Calculated properties

At the r2SCAN level, cubic CsTlBr$_3$ (space group Fm-3m, #225) shows a cell volume (40 atoms) of 1598 Å³.